HSE06 hybrid DFT predicts that GaAl₂BAs₄ (No. 156) (lattice fixed to that of GaAl₂BP₄) has a calculated E_gap of 1.02 eV.
HSE06 hybrid DFT gives mullite-type Bi₂Al₄O₉ a calculated smallest valence-to-conduction band separation at the same k-point of 4.09 eV, a calculated band gap with SOC of 3.92 eV and a calculated lowest direct bandgap including spin-orbit interaction of 3.92 eV.
r2SCAN-L gives WPdNi₆ (No. 123) (remark: doubtful: it includes the strain energy of another functional's geometry) an E_form of -0.02 eV atom⁻¹.
HSE06 hybrid DFT gives CdTi₂O₅ (No. 63) a calculated smallest valence-to-conduction band separation at the same k-point of 4.35 eV and a calculated band gap with SOC of 4.23 eV.
r2SCAN meta-GGA predicts that Ca₃Au₄Ga₄ (No. 71) has a lightness in the CIE L*a*b* color space of 86, a color coordinate a* of 2, a color parameter b* of 7 and a CIE 1976 a,b chroma of 7.
r2SCAN meta-GGA gives RuIr₃O₈ (No. 71) an unscreened free-carrier plasma energy ħω_p of 3.04 eV, a minimum principal-axis bare plasma energy ħω_p,min of 2.59 eV, a lowest plasmon energy of 8.70 eV, a plasmonic FOM (−Re ε/Im ε) at 633 nm of 0.29, an αs (opaque sample) of 59 % and a visible transmittance T_vis at a film thickness of 10 nm of 75 %.
HSE06 hybrid DFT predicts that Ag₂As₂O₇ (No. 227) has a calculated E_gap of 0.92 eV.
r2SCAN meta-GGA predicts that Li₂LaNpO₂Te₂ (No. 99) has an atomic volume of 21.1 Å³ per atom.
Boltzmann equation in r2SCAN+U predicts that Ti₅Sn₃O₁₆ (No. 115) (temperature: 300) has an average lattice thermal conductivity at 300 K from the Boltzmann transport equation with r2SCAN+U of 6.10 W/m-K, a smallest principal value of the r2SCAN+U lattice thermal conductivity tensor at 300 K of 2.57 W/m-K, a maximum-to-minimum directional phonon thermal conductivity ratio at 300 K from r²SCAN+U of 3.1, a mode-averaged phonon linewidth normalized by frequency at 300 K in r2SCAN with a Hubbard U correction of 3.7 % and a relative contribution of phonon coherences to the lattice thermal conductivity at 300 K (BTE, r2SCAN+U) of 13.41 %.
r2SCAN meta-GGA predicts that MgAu₂ZnGa (No. 156) has a magnitude of the Zn quadrupole coupling constant of 20.5 MHz, a highest zero-field quadrupole resonance frequency of the Zn nuclei of 6.16 MHz, an electric field gradient Vzz at Ga of -8.13 ×10²¹ V/m², an electric field gradient asymmetry η at the gallium nucleus of 0.00, a magnitude of the Ga quadrupole coupling constant of 33.6 MHz and a highest zero-field quadrupole resonance frequency of the Ga nuclei of 16.8 MHz.
r2SCAN meta-GGA gives TiCuAuIn (F-43m) an electronic density of states N(EF) with SO coupling of 0.43 per eV per atom.
r2SCAN meta-GGA gives Sr3CaSn12 (P4/mmm) an E_form of -0.37 eV atom⁻¹.
r2SCAN meta-GGA gives NbMn₄Pt₁₅ (No. 123) an electric field gradient Vzz at Nb of -0.49 ×10²¹ V/m², an electric field gradient asymmetry η at the niobium nucleus of 0.00, a magnitude of the Nb quadrupole coupling constant of 3.80 MHz and a highest zero-field quadrupole resonance frequency of the Nb nuclei of 0.634 MHz.
r2SCAN+rVV10 gives Sr₄SnS₅ (No. 79) a phonon contribution to the Helmholtz free energy (T = 50 K) of 28 meV atom⁻¹, a phonon contribution to the Helmholtz free energy (T = 100 K) of 24 meV atom⁻¹, a phonon contribution to the Helmholtz free energy (T = 200 K) of 3 meV atom⁻¹, a phonon contribution to the Helmholtz free energy (T = 298 K) of -29 meV atom⁻¹, a phonon contribution to the Helmholtz free energy (T = 600 K) of -169 meV atom⁻¹ and a phonon contribution to the Helmholtz free energy (T = 1000 K) of -415 meV atom⁻¹.
r2SCAN meta-GGA gives BiCu₃S₄ (No. 31) an electronic density of states N(EF) with SO coupling of 0.77 per eV per atom.
r2SCAN meta-GGA predicts that SrMg4Ga2 (Cmmm) has a real part of the dielectric constant at a wavelength of 633 nm of -11 and an absorptive part ε2 of the complex permittivity for 633 nm light of 22.
r2SCAN with spin–orbit coupling predicts that hole transport in Ta₁₂WO₃₃ (No. 5) (remark: The holes are so heavy that they may hop rather than move in bands, which the calculation assumes) has a Seebeck coefficient at 300 K and a carrier concentration of 1e+18 cm⁻³ of 703 uV/K, a Seebeck coefficient at 300 K and a carrier concentration of 1e+19 cm⁻³ of 504 uV/K, a Seebeck coefficient at 300 K and a carrier concentration of 1e+20 cm⁻³ of 305 uV/K and a Seebeck coefficient at 300 K and a carrier concentration of 1e+21 cm⁻³ of 78 uV/K.
r2SCAN meta-GGA gives NiVO₄ (No. 12) (remark: the magnetic order is undecided) a maximum local magnetic moment of 0.90 μB, a volume magnetization μ0M of 0.18 T and an E(lowest non-FM order) − E(FM) of 1 meV per magnetic atom.
DFT (PBEsol) gives Cu₂Au₂SnPbO₄ (No. 5) a wavenumber of the lowest-lying optical phonon at the Brillouin zone centre (negative if imaginary) of 26.65 cm^-1.
DFT-LDA gives Sc4As2SbSe (P2/m) an average DOS within approximately ±0.4 eV of the Fermi level of 0.345 states/eV per atom.
r2SCAN meta-GGA predicts that PtIn₇GeO₈ (No. 216) has a dNN(Ge–O) of 1.77 Å, a dNN(In–O) of 2.17 Å and a dNN(Pt–In) of 2.60 Å.
r2SCAN meta-GGA gives CuMoO₄-III (No. 2) an RMS atomic displacement (O, a axis, 298 K) of 0.088 Å, an RMS atomic displacement (O, b axis, 298 K) of 0.085 Å and a square root of the c-axis mean-square displacement (MSD) of O at 298 K of 0.098 Å.
r2SCAN+rVV10 predicts that Tl₂ZnGeTe₄ (No. 121) has a modulus of rigidity (G) of 15.8 GPa, a Young's modulus E of 40.2 GPa, a Poisson's ratio ν of 0.27, a mass per unit volume of 7.21 g/cm³, an incompressibility K of 28.5 GPa and an elastic anisotropy (universal index) of 0.29.
r2SCAN meta-GGA predicts that Gd₄Zr₃O₁₂ (No. 1) has a hole effective density of states (Nv) at 300 K of 6.3e+20 cm^-3, an energy offset ΔE to the next same-spin valence band of 0.06 eV and a magnitude of the VBM offset between spin channels of 0.02 eV.
G0W0 with spin-orbit coupling gives CuAu-ordered Ga2SbAs (P-4m2) a calculated E_gap of 0.51 eV. In experiments on GaAs0.5Sb0.5 (alloy, F-43m), the band gap is 0.81 eV.
BLYP predicts that IrCuIn₂ (No. 47) (remark: doubtful: it includes the strain energy of another functional's geometry) has an E_form of 0.20 eV atom⁻¹.
r2SCAN+rVV10 gives Sb3Se4 (C2/m) an exfoliation energy of 18.7 meV Å⁻², an E_exfoliation of 41 meV atom⁻¹, a single-layer electronic density of states at the Fermi energy of 0.18 per eV per atom, a monolayer work function of 4.65 eV and a layer thickness between outermost atomic planes of 10.02 Å.
r2SCAN meta-GGA gives NiCu₂ (No. 63) an average Bader volume of Ni of 11.2 Å3 and an average Bader volume of Cu of 11.0 Å3.
r2SCAN meta-GGA predicts that the (012) surface of BaAg2In2 (Pnma) has a WF of 3.11 eV.
r2SCAN meta-GGA gives Sc5SiO5 (C2/m) a ρλ along the worst axis of 88.7 ×10⁻¹⁶ Ω m².
r2SCAN meta-GGA gives LaCuOSe (No. 129) a calculated smallest valence-to-conduction band separation at the same k-point of 1.84 eV. Measurements on it find a band gap of 2.8 eV (ZrCuSiAs type).
r2SCAN meta-GGA gives Sr₂GaGe (No. 38) a germanium 4p occupation number per atom of 3.7 and a germanium 4p band centre (filled states only, Fermi level at zero) of -1.67 eV.